Computed values

We ran r2SCAN+rVV10 on orthorhombic bismuth copper telluride (BiCuTe2) in Pnma and found that its conventional cell volume (Z = 4) is 474.7 Å³. We ran DFT-PBEsol on tetragonal Si3CGe2 in P-4m2 and found that its conventional cell volume is 203.2 Å³ and its number of atoms in the cell is 12. When tetragonal potassium cadmium indium arsenide (KCdInAs2) in I-4m2 is calculated with r2SCAN+rVV10, the cell volume (Z = 2) is 273.1 Å³. We ran DFT-r2SCAN on Re8In2P in P4/mmm and found that its cell volume V is 175.0 Å³, its number of formula units Z is 1 and its volume per atom is 15.91 Å³. When KCdI3 in Pm-3m is calculated with DFT-r2SCAN, the volume of the conventional unit cell is 210.0 Å³ and the number of formula units Z is 1. We ran DFT-r2SCAN on cubic indium aluminum arsenide (InAl3As4) in P-43m and found that its unit cell volume (8 atoms) is 193.0 Å³. We ran HSE12s on monoclinic cobalt platinum germanide (Co3PtGe4) in C2/m and found that its conventional cell volume is 217.7 Å³ and its number of atoms in the cell is 16. When tetragonal In2SbAl2P5 in I-4m2 is calculated with DFT-r2SCAN, the cell volume V is 491.2 Å³ and the number of formula units Z is 2. When tetragonal barium aluminum oxide in I-4 is calculated with DFT-r2SCAN, the volume of the conventional unit cell (Z = 2) is 223.3 Å³. We ran PET-OMat-S (machine-learned potential) on tetragonal cesium lithium gallium chloride (Cs2LiGaCl6) in P4/mmm and found that its cell volume V is 285.8 Å³ and its number of formula units Z is 1. We ran r2SCAN+rVV10 on monoclinic copper tantalum telluride (CuTaTe2) in P21/m and found that its unit-cell volume (8 atoms) is 176.2 Å³. We ran DFT-r2SCAN on cubic lithium lanthanum ruthenium oxide (Li2LaRuO6) in Fm-3m and found that its volume of the unit cell is 591.2 Å³ and its number of formula units Z is 4. When Ta2ZnAl3 in R-3m is calculated with DFT-r2SCAN, the volume of the unit cell (hexagonal axes) is 273.2 Å³ and the number of atoms in the cell is 18. When rhombohedral calcium germanide (CaGe3) in R-3m is calculated with r2SCAN+rVV10, the unit cell volume (hexagonal axes, Z = 6) is 548.2 Å³. We ran PET-OMAD-S (machine-learned potential) on zinc-blende tungsten monocarbide and found that its volume of the conventional unit cell is 101.5 Å³ and its number of formula units Z is 4. We ran DFT-PBE on orthorhombic barium tin zirconium oxide (BaSnZr2O6) in Cmcm and found that its unit cell volume is 599.3 Å³ and its number of atoms in the cell is 40. When monoclinic Ca2Sn4Se3S3 in P2/m is calculated with HISS, the volume of the unit cell (12 atoms) is 309.9 Å³ and the volume per atom is 25.83 Å³. We ran DFT-r2SCAN on CrPd2 in Fmmm and found that its cell volume is 174.5 Å³ and its number of atoms in the cell is 12. We ran r2SCAN+U on LiMnPO4 in I212121 and found that its unit cell volume (28 atoms) is 318.6 Å³ and its volume per atom is 11.38 Å³. We ran DFT-PBE on rhombohedral NaNCO in R3m and found that its cell volume (hexagonal axes, Z = 3) is 178.4 Å³. We ran DFT-r2SCAN on tetragonal NiRu4Ir5 intermetallic in P4/mmm and found that its cell volume is 135.9 Å³ and its number of formula units Z is 1. When tetragonal lanthanum uranium sulfide (LaUS2) in P4/nmm is calculated with DFT-r2SCAN, the unit cell volume is 190.8 Å³, the number of atoms in the cell is 8 and the volume per atom is 23.85 Å³. We ran DFT-PBE on cubic strontium selenate in F-43m and found that its unit cell volume is 435.9 Å³ and its number of atoms in the cell is 24. We ran DFT-r2SCAN on Cs2CrCl4 in Cmce and found that its volume of the conventional unit cell (28 atoms) is 900.8 Å³. When rhombohedral tantalum molybdenum carbide (Ta2Mo2C3) in R3m is calculated with PET-MAD-S 1.6 (machine-learned potential), the conventional cell volume (hexagonal axes) is 245.8 Å³ and the number of atoms in the cell is 21. We ran HSE06+D3 on trigonal Cu3Sn4Te2I7 in P3m1 and found that its cell volume V (16 atoms) is 513.0 Å³. We ran DFT-PBEsol on SnSi2 in Imm2 and found that its unit cell volume (12 atoms) is 292.5 Å³. We ran MACE-MPA-0 (machine-learned potential) on monoclinic Pb4TeSe3 in C2/m and found that its volume of the unit cell is 503.4 Å³, its number of atoms in the cell is 16 and its volume per atom is 31.46 Å³. We ran PET-OMAD-S (machine-learned potential) on orthorhombic rubidium palladium selenide (Rb2Pd3Se4) in Fddd and found that its volume of the conventional unit cell (Z = 8) is 1901 Å³. We ran DFT-r2SCAN on KAuAt4O12 in C2 and found that its unit cell volume is 540.4 Å³ and its number of formula units Z is 2. We ran TM on NaScTe2 in P63/mmc and found that its unit cell volume (8 atoms) is 230.0 Å³. When cubic Pt7Ni intermetallic in Fm-3m is calculated with MEAM (force field), the unit cell volume (32 atoms) is 466.5 Å³.